- orthorhombic Hf₂Ta₄Si₃Ge [Amm2]: PET-MAD-S 1.6 (machine-learned potential) conventional cell volume (20 atoms) 329.1 Å³
- trigonal Ge₂Ga₂S₅ [P3̄m1]: DFT (LDA) conventional cell volume (9 atoms) 163.9 Å³
- tetragonal KHg₄Bi₃ intermetallic [P4/mmm]: PET-OMat-S (machine-learned potential) conventional cell volume 273.0 Å³, number of atoms in the cell 8
- monoclinic Hf₃PtSe₆Te₂ [P2/m]: HSE06+D3(BJ) conventional cell volume 290.1 Å³, number of atoms in the cell 12
- Al2SSeTe [Cm]: DFT (r2SCAN) conventional cell volume 268.2 Å³, number of atoms in the cell 10, volume per atom 26.82 Å³
- orthorhombic-II ZrO₂: DFT (PBE) conventional cell volume 123.7 Å³, number of atoms in the cell 12
- hexagonal platinum germanide (Pt₂Ge) [P6₃/mmc]: hybrid DFT (HSE06) conventional cell volume (6 atoms) 92.81 Å³, volume per atom 15.47 Å³
- orthorhombic TaRh intermetallic [Pnma]: rev-vdW-DF2 conventional cell volume (8 atoms) 127.2 Å³, volume per atom 15.90 Å³
- MgZrCd [P4/nmm]: hybrid DFT (HSE06) conventional cell volume 131.2 Å³, number of formula units Z 2
- tetragonal Pt₂AuCu intermetallic [P4mm]: EAM (force field) conventional cell volume (4 atoms) 58.28 Å³, volume per atom 14.57 Å³
- monoclinic sodium aluminum gallium fluoride (Na₄AlGaF₁₀) [C2/m]: DFT (r2SCAN) conventional cell volume (32 atoms) 397.5 Å³
- orthorhombic calcium gold oxide (Ca₂Au₂O₃) [Pmma]: DFT (r2SCAN) conventional cell volume 219.9 Å³, number of formula units Z 2